Computed values

Within PBEsol, Zn3SeTe2 (#156) is found to have a unit-cell volume (6 atoms) of 155.7 Å³.
Within HSE06, Lu2PtAl (#38) is found to have a unit cell volume of 180.3 Å³, a number of formula units Z of 2 and a volume per atom of 22.53 Å³.
S (P3221) was studied in PBE+D4, where its conventional cell volume equals 70.66 Å³ and its number of atoms in the cell equals 3.
PrCr4In8 (#139) was studied in PBE, where its cell volume (26 atoms) equals 563.7 Å³.